Calculations on electron carriers in dolomite-type barium titanium borate with r²SCAN + spin-orbit coupling yield a Seebeck coefficient S at T = 300 K and doping concentration 1e+18 cm⁻³ of -660 μV/K, a Seebeck coefficient S at T = 300 K and doping concentration 1e+19 cm⁻³ of -462 μV/K, a Seebeck coefficient S at T = 300 K and doping concentration 1e+20 cm⁻³ of -265 μV/K and a Seebeck coefficient S at T = 300 K and doping concentration 1e+21 cm⁻³ of -80 μV/K.
Calculations on BiSb3Te6 (space group Pm) with PET-OMat-S+D3(BJ) (machine-learned potential) yield a volume of 32.4 Å3/atom.
Calculations on EuMg2Sb2 (space group No. 164) with PBE+D3 yield a site-resolved spin magnetic moment of Eu of 6.84 Bohr magnetons.
With DFT-HSE06, we obtain for Ag2O3 (space group Fdd2) (-3% biaxial strain in the (100) plane) a longest Ag–neighbour distance in the first coordination sphere of 2.039 Å and an εzz (z normal to the (100) plane) of 1.935 %.
With DFT-r2SCAN, we obtain for La2RhPd3P4 (space group No. 115) a reflectivity (450 nm) of 43 %, a reflectivity (550 nm) of 44 %, a reflectivity (633 nm) of 47 % and a reflectivity (650 nm) of 47 %.
With DFT-r2SCAN, we obtain for Fe17Ni12 (space group No. 217) a shear modulus of elasticity of 62 GPa and a modulus of elasticity of 168 GPa.
With DFT-r2SCAN, we obtain for Zn2BeWN4 (space group No. 31) a Bader volume averaged over Zn sites of 10.3 Å^3, a Bader volume averaged over Be sites of 1.6 Å^3, a Bader volume averaged over W sites of 11.3 Å^3 and a Bader volume averaged over N sites of 13.6 Å^3.
With r²SCAN+rVV10, we obtain for Ga2TiS5 (space group No. 164) a volume of 19.2 Å3/atom.
With DFT-r2SCAN, we obtain for Ca3Hf2ZrN6 (space group No. 12) an absolute value of eQV_zz/h at the zirconium nucleus of 14.3 MHz and a highest-frequency Zr NQR line of 4.29 MHz.
With DFT-HSE06, we obtain for a (101) slab of chalcopyrite GaSb0.5As0.5 (outermost layer half a plane of Ga, subsurface Sb, from the bulk band edges) an E_vac − E_CBM of 3.90 eV.
Calculations on magnesium indium telluride (MgIn2Te4) (space group No. 82) with DFT-r2SCAN yield a r2SCAN-BTE phonon thermal conductivity at 300 K, maximised over all directions of 3.60 W/m-K.
With r²SCAN+rVV10, we obtain for TlYI4 (space group No. 12) a me* along b of 0.35 mₑ and an electron mass parallel to the a-axis of 1.5 mₑ.
With DFT-r2SCAN, we obtain for Ca2Ir2P (space group No. 15) a bulk elastic modulus of 101 GPa.
Calculations on SrAg2O3 (space group No. 59) with DFT-r2SCAN yield a spectral width of the indefinite-permittivity range of 2.52 eV and a mean imaginary part of the interband dielectric function from 800 to 2500 nm of 0.20.
Calculations on CoInTiS3 (space group No. 11) with DFT-HSE06 yield a high-frequency dielectric constant ε∞ of 11.3, a refr. index of 3.36, a birefringence Δn of 0.629, a R (below Eg) of 0.293 and a clamped-ion polarisability of 22.7 Å³ per formula unit.
With DFT-r2SCAN, we obtain for Pd12Ag3Al (space group No. 123) an average Bader charge of Pd of -0.19 e, an average Bader charge of Ag of 0.16 e and an average Bader charge of Al of 1.84 e.